Simulation summary

tetragonal potassium aluminum oxide KAlO2 [#122] / MACE-MPA-0 (machine-learned potential) / conventional cell volume (16 atoms) 240.4 Å³
tetragonal SiS2 / PBEsol / conventional cell volume (12 atoms) 259.8 Å³
MgNi2Al [Fm-3m] / HSE06 / conventional cell volume 201.6 Å³ / number of atoms in the cell 16
Sn2HgC3N6 [C2/m] / r2SCAN / conventional cell volume (24 atoms) 410.3 Å³
CsCl-type GaNi / r2SCAN / conventional cell volume 23.89 Å³ / number of formula units Z 1
monoclinic gold rhodium selenide AuRhSe4 [#10] / r2SCAN / conventional cell volume 132.4 Å³ / number of formula units Z 1
monoclinic ordered HMg0.5Hg0.5OF [#6] / r2SCAN / conventional cell volume (8 atoms) 83.77 Å³ / volume per atom 10.47 Å³
Rb3HgMn2Cl9 [P-3m1] / r2SCAN+U+rVV10 / conventional cell volume (15 atoms) 398.6 Å³
orthorhombic Fe-Pt-Ni compound Fe3PtNi4 [#65] / HSE06 / conventional cell volume (Z = 2) 193.1 Å³
orthorhombic zinc vanadium fluoride ZnVF4 [#65] / r2SCAN+U / conventional cell volume (12 atoms) 144.2 Å³
cubic Li-Pd-Al compound LiPdAl2 [#225] / LDA / conventional cell volume (Z = 4) 215.7 Å³
orthorhombic Au2SiPSb [#38] / PBEsol / conventional cell volume 424.0 Å³ / number of formula units Z 4
tetragonal titanium iron silicide Ti3Fe9Si4 [#123] / r2SCAN / conventional cell volume 177.4 Å³ / number of formula units Z 1 / volume per atom 11.09 Å³
zinc-blende GaSb [F-43m] / PBEsol / conventional cell volume 228.4 Å³ / number of formula units Z 4
orthorhombic silver indium sulfide Ag3InS2 [#72] / PBEsol / conventional cell volume 580.4 Å³ / number of atoms in the cell 24
W6PtNi [P4/mmm] / PBEsol / conventional cell volume (8 atoms) 119.4 Å³ / volume per atom 14.93 Å³
ScZr7 [P-6m2] / r2SCAN / conventional cell volume (Z = 1) 188.2 Å³ / volume per atom 23.53 Å³
tetragonal Mg-Zr-Pd compound MgZrPd2 [#123] / PBEsol / conventional cell volume 68.05 Å³ / number of formula units Z 1
Pt3AgCu8 [C2/m] / r2SCAN / conventional cell volume 311.4 Å³ / number of formula units Z 2
tetragonal hafnium vanadium antimonide HfVSb [#139] / MS0 / conventional cell volume 226.1 Å³ / number of formula units Z 4
Ag2SeBr6 [Fm-3m] / LDA / conventional cell volume (Z = 4) 931.5 Å³ / volume per atom 25.88 Å³
monoclinic Sc4AsSbBi2 [#10] / r2SCAN / conventional cell volume 199.7 Å³ / number of formula units Z 1
Sr2CoO3 [P42/mcm] / r2SCAN / conventional cell volume 195.4 Å³ / number of atoms in the cell 12
K2NiCl6 [P63mc] / r2SCAN+rVV10 / conventional cell volume (Z = 2) 423.4 Å³ / volume per atom 23.52 Å³
trigonal Nb-Ni-Ag-Al compound NbNi2Ag3Al2 [#156] / PBEsol / conventional cell volume 121.1 Å³ / number of formula units Z 1
trigonal HgPb5Se3Te3 [#156] / HSE06 / conventional cell volume 368.7 Å³ / number of formula units Z 1
Li2Mn5(PO4)4 [P-1] / r2SCAN+U / conventional cell volume 328.6 Å³ / number of atoms in the cell 27 / volume per atom 12.17 Å³
Sr2Si3Al [P-6m2] / HSE06 / conventional cell volume 142.5 Å³ / number of atoms in the cell 6 / volume per atom 23.74 Å³
CaAgPb2 [P4/nmm] / SOGGA / conventional cell volume (Z = 2) 202.8 Å³
trigonal Y3SeS2 [#164] / HSE06 / conventional cell volume (6 atoms) 130.5 Å³ / volume per atom 21.76 Å³
tetragonal ZnAcAsO [#129] / r2SCAN / conventional cell volume (Z = 2) 163.2 Å³
tetragonal magnesium scandium tin oxide MgSc2SnO [#123] / mBEEF / conventional cell volume 98.00 Å³ / number of atoms in the cell 5